Q: What does r²SCAN give for In2La5Lu (space group Pmmm)?
A: The total spin moment per formula unit is 0.00 μB.